Calculated properties

When Ba4Sb2Te (I-42d) (light: 638, lifetime: 1, gap: G0W0, bands: semilocal) is calculated with a photovoltaic cell's simulation (drift-diffusion, with G0W0's gap and AMSET on r2SCAN's bands), the cell efficiency under the laser at 638 nm is 51.3 %, the open-circuit voltage under the laser at 638 nm is 1.31 V, the short-circuit current per watt under the laser at 638 nm is 476 mA/W and the fill factor under the laser at 638 nm is 82 %.